Calculations on AgZn₄Pd₂AuO₈ (010) (space group Pmmm, #47) with r2SCAN meta-GGA (remark: may be polar) yield an E_surf of 1.2 J m-2.
Calculations on CsRb₁₁(OCN)₁₂ (101) (space group C2, #5) with r2SCAN meta-GGA yield an E_surf of 0.2 J m-2.
Calculations on Pd₃Ge₄ (101̄7) (space group R3̄m, #166) with DFT (PBEsol) yield an E_surf of 0.9 J m-2.
With r²SCAN+rVV10, we obtain for silicon diselenide (130) (space group Ibam, #72) an E_surf of 0.1 J m-2.
Calculations on CaSn₂As₂ (0001) (space group R3̄m, #166) with r2SCAN meta-GGA yield an E_surf of 0.2 J m-2.
With r²SCAN+U, we obtain for Sr₃Ni₂O₆ (112̄0) (space group R3̄c, #167) (terminated by 2 Sr over 2 O) an E_surf of 1.2 J m-2.
Calculations on Zr₄PdAu (110) (space group P4/mmm, #123) (4.7 Å thick film) with PET-MAD-S 1.6 (machine-learned potential) yield an E_surf of 1.7 J m-2.
Calculations on Cs₄KSnWO₃F₉ (101) (space group Pm, #6) with r2SCAN meta-GGA yield an E_surf of 0.2 J m-2.
With r²SCAN+rVV10, we obtain for YCu₂Te₃ (201) (space group C2/m, #12) an E_surf of 0.5 J m-2.
With r²SCAN+rVV10, we obtain for La₁₆Pd₁₅GeSb₃₂ (001) (space group I4̄2m, #121) an E_surf of 1.0 J m-2.
Calculations on A15 Mo₃Al (211) (space group Pm3̄n, #223) with r2SCAN meta-GGA yield an E_surf of 3.1 J m-2.
With r2SCAN meta-GGA, we obtain for Cs₂Bi₂O₅ (010) (space group Imma, #74) an E_surf of 0.3 J m-2.